Computed values

[PBE] EuPt4B (space group P6/mmm): cell volume (Z = 2) = 201.6 Å³
[r2SCAN+D3(BJ)] HgSnCl6 (space group R-3): cell volume (hexagonal axes, 24 atoms) = 595.8 Å³
[r2SCAN] CrN2 (space group P-6m2): cell volume (Z = 1) = 23.58 Å³
[TPSS] Cd4Zn3Te7 (space group Imm2): cell volume = 915.7 Å³, number of atoms in the cell = 28